Simulation summary

[r²SCAN] Fe6Co2N [I4/mmm]: E_above_hull = 67 meV atom⁻¹, cohesive energy = 4.77 eV atom⁻¹, DOS at the Fermi level = 0.42 per eV per atom, γ_band = 9.00 mJ/(mol K²), density = 7.69 g cm⁻³
[r²SCAN] lanthanum iron cobalt phosphide LaFeCoP2 [I-4m2]: E_above_hull = 36 meV atom⁻¹, cohesive energy = 4.97 eV atom⁻¹, DOS at the Fermi level = 0.45 per eV per atom, γ_band = 5.30 mJ/(mol K²), density = 6.63 g cm⁻³
[r²SCAN] Au5Al intermetallic [Cmmm]: E_above_hull = 43 meV atom⁻¹, cohesive energy = 3.58 eV atom⁻¹, DOS at the Fermi level = 0.27 per eV per atom, γ_band = 3.90 mJ/(mol K²), density = 16.46 g cm⁻³, SOC-corrected formation energy = -0.145 eV atom⁻¹
[r²SCAN] Sr5RhAg2 intermetallic [C2/c]: E_above_hull = 48 meV atom⁻¹, cohesive energy = 2.71 eV atom⁻¹, DOS at the Fermi level = 0.59 per eV per atom, γ_band = 11.20 mJ/(mol K²), density = 4.41 g cm⁻³
[r²SCAN] Ba2Cu2LaO8V [P4/mmm]: E_above_hull = 86 meV atom⁻¹, cohesive energy = 5.56 eV atom⁻¹, DOS at the Fermi level = 0.08 per eV per atom, γ_band = 2.8 mJ/(mol K²), density = 6.61 g cm⁻³
[r²SCAN] TaAg2Au8 intermetallic [Immm]: E_above_hull = 98 meV atom⁻¹, cohesive energy = 3.71 eV atom⁻¹, DOS at the Fermi level = 0.39 per eV per atom, γ_band = 10.1 mJ/(mol K²), density = 16.21 g cm⁻³, SOC-corrected formation energy = 0.014 eV atom⁻¹
[r²SCAN] Mn2Si [P-62m]: E_above_hull = 29 meV atom⁻¹, cohesive energy = 4.03 eV atom⁻¹, DOS at the Fermi level = 0.35 per eV per atom, γ_band = 2.49 mJ/(mol K²), density = 5.86 g cm⁻³ [measured: Mn2Si (phase not stated): density = 6.2 g/cm³ (288 K)]
[r²SCAN] Tb3Al2 intermetallic [P4_2/mnm]: E_above_hull = 18 meV atom⁻¹, DOS at the Fermi level = 0.71 per eV per atom, γ_band = 8.40 mJ/(mol K²), density = 6.77 g cm⁻³, total moment (4f moments not included) = 0.00 μB per formula unit [measured: Tb3Al2 (phase not stated): density = 6.833 g/cm³ (X-ray density)]